* Ni₂Cu₂PdSc (No. 44): PET-OMat-S (machine-learned potential) unit cell volume (Z = 2) 159.7 Å³
* Zn₂CaBaGe₂ (No. 164): DFT (r2SCAN) unit cell volume 146.3 Å³, number of formula units Z 1
* Ni₃BaP₃ (No. 223): DFT (r2SCAN) unit cell volume 242.8 Å³, number of formula units Z 2
* Ba2Au2HfS5 (C2/m): PET-MAD-S 1.6 (machine-learned potential) unit cell volume (Z = 2) 486.3 Å³
* TiSr₂GeO₆ (No. 225): OFR2 unit cell volume (40 atoms) 457.1 Å³
* TaB2 (Cmmm): DFT-PBEsol unit cell volume 54.30 Å³, number of formula units Z 2, volume per atom 9.050 Å³
* Ni₂Co₂MgLa (No. 44): DFT (r2SCAN) unit cell volume (Z = 2) 182.0 Å³
* W (No. 229): hybrid DFT (HSE06) unit cell volume (2 atoms) 31.65 Å³
* ZrRh3B (Pm-3m): MACE-MPA-0 (machine-learned potential) unit cell volume (5 atoms) 70.63 Å³, volume per atom 14.13 Å³
* Ti₆Ge₂Si (No. 189): DFT (r2SCAN) unit cell volume 144.5 Å³, number of atoms in the cell 9, volume per atom 16.05 Å³
* PdRhZr₄P₂ (No. 6): PET-OMat-S (machine-learned potential) unit cell volume 144.9 Å³, number of atoms in the cell 8
* FeAg₃Cl₆ (No. 14): r2SCAN+U+rVV10 unit cell volume 422.4 Å³, number of formula units Z 2
* HfAlSe (P4/nmm): HSEsol+SOC unit cell volume 112.8 Å³, number of atoms in the cell 6
* FeLaSi₂ (No. 11): DFT (r2SCAN) unit cell volume (Z = 2) 142.7 Å³
* NiAs-type PbPt: PET-OMAD-S (machine-learned potential) unit cell volume 87.84 Å³, number of formula units Z 2, volume per atom 21.96 Å³
* MoPt3Cu2 (P4/mmm): DFT-PBEsol unit cell volume 82.55 Å³, number of atoms in the cell 6
* Ni₂MoW (No. 25): DFT-PBEsol unit cell volume 51.26 Å³, number of atoms in the cell 4
* ZnLi₂SiS₂Se₂ (No. 5): DFT (r2SCAN) unit cell volume 330.5 Å³, number of atoms in the cell 16, volume per atom 20.66 Å³
* CrB-type CaSi (Cmcm): DFT (r2SCAN) unit cell volume (8 atoms) 189.6 Å³
* Zn₃Hf (No. 221): HISS unit cell volume 65.40 Å³, number of atoms in the cell 4
* Sn₂GaSb (No. 122): DFT-PBEsol unit cell volume 511.0 Å³, number of formula units Z 4
* PtZrMg (No. 189): SevenNet-l3i5 (machine-learned potential) unit cell volume (9 atoms) 173.0 Å³, volume per atom 19.23 Å³
* Na₂S (No. 25): DFT (r2SCAN) unit cell volume (Z = 6) 430.4 Å³, volume per atom 23.91 Å³
* AgCuY₂Se₄ (No. 6): hybrid DFT (HSE06) unit cell volume (8 atoms) 198.8 Å³, volume per atom 24.86 Å³